{"formula": "CsSrF₃", "sg": "Fd3̄m, no. 227", "xc": "r2SCAN", "unit cell volume [Å³]": 1898, "number of formula units Z": 16}
{"formula": "CsMn₂AsPo", "sg": "I4mm, no. 107", "xc": "r2SCAN+rVV10", "unit cell volume (10 atoms) [Å³]": 296.2}
{"formula": "RbAcSiSe₄", "sg": "P2₁, no. 4", "xc": "r2SCAN+rVV10", "unit cell volume (14 atoms) [Å³]": 430.4}
{"formula": "BiS₂", "sg": "C2/m, no. 12", "xc": "r2SCAN+rVV10", "unit cell volume [Å³]": 576.2, "number of atoms in the cell": 24, "volume per atom [Å³]": 24.01}
{"formula": "KCsLiVTe₄", "sg": "I4̄, no. 82", "xc": "r2SCAN", "unit cell volume [Å³]": 631.4, "number of formula units Z": 2}
{"formula": "CaBiO2Cl", "sg": "P21/m", "xc": "r2SCAN+rVV10", "unit cell volume [Å³]": 194.1, "number of atoms in the cell": 10, "volume per atom [Å³]": 19.41}
{"formula": "SrMgF₄", "sg": "P2₁, no. 4", "xc": "optB88-vdW", "unit cell volume [Å³]": 964.8, "number of atoms in the cell": 72}
{"formula": "wurtzite Si₀.₅Ge₀.₅", "xc": "r2SCAN", "unit cell volume (4 atoms) [Å³]": 85.12}